Simulation summary

| Crystal | Space group | Case | Method | Result |
|---|---|---|---|---|
| cubic RhFeTi2 | Fm-3m | - | r2SCAN with spin–orbit coupling | spin-only magnetisation 0.18 T |
| orthorhombic ScMnLa2S5 | Cmc2_1 | - | r²SCAN | largest local spin moment inside an integration sphere 3.93 μB; energy of the most stable non-altermagnetic spin configuration with respect to the most stable altermagnetic one -43 meV per magnetic atom |
| hexagonal AuYGe | P6_3mc | - | rev-vdW-DF2 | E_form -0.9 eV/atom |
| triclinic GeSb2Se6 | P-1 | - | r2SCAN+rVV10 | E_form -0.2 eV/atom |
| cubic Ni4PdTi | F-43m | Au substitutional on Pd (AuPd), sublattice concentration 1/4 | HSE06 | electronic DOS in a window of about ±0.4 eV centered on the Fermi energy 0.486 states/eV per atom |
| PbCuAsO4 | P-1 | at 600 K | r²SCAN | wavenumber below which modes carry 50% of the heat in a polycrystal with 100 nm grains 35 cm-1; wavenumber below which modes carry 90% of the heat in a polycrystal with 100 nm grains 236 cm-1 |
| triclinic Np3Tl2TeO12 | P-1 | - | r2SCAN+U | E_form -2.3 eV/atom |
| monoclinic LiSbS2 | C2/c | - | r²SCAN | atomic volume 22 Å³ per atom |